Simulation summary

| Compound | Symmetry | Functional | Remark | Highest optical phonon frequency at Γ [cm-1] |
|---|---|---|---|---|
| Y2WN4 | Fddd | PBEsol | without LO-TO splitting | 923 |